With r2SCAN, we obtain for TlSr2OsO6 (P1) an opposite-spin valence band edge below the VBM of 0.58 eV and a width of the fully spin-polarized energy window above the CBM of 0.08 eV.

With r2SCAN, we obtain for Ba3 Mg1 O6 Rh1 (R3̄c, #167) an opposite-spin valence band edge below the VBM of 0.23 eV and a width of the fully spin-polarized energy window above the CBM of 2.40 eV.

Calculations on O9 Se3 Y1 (Cc, #9) with r2SCAN yield an opposite-spin valence band edge below the VBM of 0.21 eV and a width of the fully spin-polarized energy window above the CBM of 3.19 eV.

With r2SCAN+U, we obtain for Ce1 Cs1 F6 Rb2 (P2₁/c, #14) an opposite-spin valence band edge below the VBM of 4.57 eV and a width of the fully spin-polarized energy window above the CBM of 0.02 eV.

With r2SCAN+rVV10, we obtain for Br3 Eu1 Tl1 (Cmcm, #63) an opposite-spin valence band edge below the VBM of 3.15 eV and a width of the fully spin-polarized energy window above the CBM of 0.20 eV.

Calculations on Ac1 Na3 Np2 Te6 (C2/m, #12) with r2SCAN+rVV10 yield an opposite-spin valence band edge below the VBM of 0.96 eV and a width of the fully spin-polarized energy window above the CBM of 0.35 eV.

Calculations on BaMn(SeO4)2 (R-3) with r2SCAN+U yield an opposite-spin valence band edge below the VBM of 1.51 eV and a width of the fully spin-polarized energy window above the CBM of 0.23 eV.

With r2SCAN+U, we obtain for PuCl₃ (plutonium trichloride) (P6₃/m, #176) an opposite-spin valence band edge below the VBM of 1.28 eV and a width of the fully spin-polarized energy window above the CBM of 1.67 eV.

With r2SCAN+rVV10, we obtain for CH₈CuN₂O₅P₂ (C2/c, #15) an opposite-spin valence band edge below the VBM of 0.55 eV and a width of the fully spin-polarized energy window above the CBM of 2.99 eV.

With r2SCAN+rVV10, we obtain for Br8 Pa1 Zn2 (C2/m, #12) an opposite-spin valence band edge below the VBM of 2.15 eV and a width of the fully spin-polarized energy window above the CBM of 0.47 eV.

Calculations on KGdP4O12 (P21/c) with r2SCAN yield an opposite-spin valence band edge below the VBM of 0.03 eV and a width of the fully spin-polarized energy window above the CBM of 0.97 eV.

With r2SCAN, we obtain for F6 K1 Rb2 Yb1 (P2₁/c, #14) an opposite-spin valence band edge below the VBM of 0.98 eV and a width of the fully spin-polarized energy window above the CBM of 3.85 eV.